YbSrSi4N7 [P6_3mc] by r²SCAN → hole mass (in the ab plane) 7.3 m_e, hole mass (along c) 0.84 m_e